Simulation summary

Formula & Space group & Method & Result \\
\hline
CaMg$_2$WN$_4$ & Pmn2$_1$, no. 31 & r²SCAN & energy above hull 1 meV/atom; cohesive energy 5.22 eV/atom; density 4.86 g/cm³; formation energy with spin-orbit coupling -1.136 eV/atom \\
Cs$_2$KSn$_2$Br$_7$ & I4/mmm, no. 139 & r2SCAN+rVV10 & energy above hull 53 meV/atom; cohesive energy 3.06 eV/atom; density 3.80 g/cm³; formation energy with spin-orbit coupling -1.401 eV/atom \\
TlFeTeO6 & P-31c & r2SCAN+U & energy above hull 13 meV/atom; density 7.30 g/cm³; formation energy with spin-orbit coupling -1.242 eV/atom \\
CdPH & Ama2 & r²SCAN & energy above hull 20 meV/atom; cohesive energy 2.36 eV/atom; density 4.33 g/cm³ \\
K$_2$MgCuH$_5$ & Cmc2$_1$, no. 36 & r²SCAN & energy above hull 74 meV/atom; cohesive energy 2.32 eV/atom; density 2.17 g/cm³ \\
Ca$_2$LuSbO$_6$ & C2/m, no. 12 & r²SCAN & energy above hull 28 meV/atom; cohesive energy 5.73 eV/atom; density 6.06 g/cm³; formation energy with spin-orbit coupling -2.920 eV/atom \\
K2Cu2NpSe4 & C2/m & r2SCAN+rVV10 & energy above hull 0.0 meV/atom; cohesive energy 4.07 eV/atom; density 5.73 g/cm³ \\
Tl2FePuO8 & P-1 & r²SCAN & energy above hull 114 meV/atom; cohesive energy 4.37 eV/atom; density 8.57 g/cm³; formation energy with spin-orbit coupling -1.487 eV/atom \\
Rb$_2$ThCl$_6$ & P2$_1$/c, no. 14 & r2SCAN+rVV10 & energy above hull 54 meV/atom; cohesive energy 4.25 eV/atom; density 3.41 g/cm³; formation energy with spin-orbit coupling -2.482 eV/atom \\
Cr5(PO4)4 & P-1 & r2SCAN+U & energy above hull 45 meV/atom; density 3.55 g/cm³ \\
Ca2CeS4 & Pbam & r²SCAN & energy above hull 66 meV/atom; cohesive energy 5.08 eV/atom; density 3.36 g/cm³ \\
C$_{16}$H$_{17}$NO$_4$SZn & P2$_1$, no. 4 & r2SCAN+rVV10 & energy above hull 194 meV/atom; cohesive energy 4.86 eV/atom; density 1.63 g/cm³ \\
CsNiInCl6 & P312 & r2SCAN+U+rVV10 & energy above hull 42 meV/atom; density 3.14 g/cm³ \\
Fr$_2$LiYBr$_6$ & Fm$\bar{3}$m, no. 225 & r2SCAN+rVV10 & energy above hull 0.0 meV/atom; density 5.06 g/cm³; formation energy with spin-orbit coupling -2.074 eV/atom \\
SrCuAs & P6$_3$/mmc, no. 194 & r²SCAN & energy above hull 0.0 meV/atom; cohesive energy 3.80 eV/atom; density 5.61 g/cm³ \\
LiSrPuCl$_6$ & P$\bar{3}$1c, no. 163 & r2SCAN+rVV10 & energy above hull 59 meV/atom; cohesive energy 4.19 eV/atom; density 3.71 g/cm³; formation energy with spin-orbit coupling -2.497 eV/atom \\
TlUOsO$_6$ & Imma, no. 74 & r²SCAN & energy above hull 34 meV/atom; cohesive energy 5.67 eV/atom; density 8.00 g/cm³; formation energy with spin-orbit coupling -2.042 eV/atom \\
RbNa$_2$Np$_2$O$_7$ & P$\bar{1}$, no. 2 & r2SCAN+U & energy above hull 50 meV/atom; density 6.52 g/cm³ \\
BiCmI$_6$ & C2, no. 5 & r2SCAN+rVV10 & energy above hull 9 meV/atom; cohesive energy 2.94 eV/atom; density 5.79 g/cm³; net moment 7 μB per formula unit; formation energy with spin-orbit coupling -0.957 eV/atom \\
CsMnSeBr$_6$ & P1, no. 1 & r2SCAN+U+rVV10 & energy above hull 111 meV/atom; density 4.10 g/cm³ \\
(NH$_4$)$_2$Zn$_5$(HPO$_3$)$_6$·4H$_2$O & P$\bar{1}$, no. 2 & r2SCAN+rVV10 & energy above hull 14 meV/atom; cohesive energy 4.09 eV/atom; density 2.58 g/cm³ \\
C$_{26}$H$_{36}$Br$_2$N$_4$O$_6$ & P$\bar{1}$, no. 2 & r2SCAN+rVV10 & energy above hull 165 meV/atom; cohesive energy 4.65 eV/atom; density 1.65 g/cm³ \\
FrCuCl$_6$ & P$\bar{1}$, no. 2 & r2SCAN+rVV10 & energy above hull 57 meV/atom; density 3.48 g/cm³; formation energy with spin-orbit coupling -0.931 eV/atom \\
In2CrF5 & C2/m & r2SCAN+U+rVV10 & energy above hull 48 meV/atom; density 4.72 g/cm³ \\